[r2SCAN meta-GGA] pseudo-scheelite cesium perrhenate: bulk modulus = 16 GPa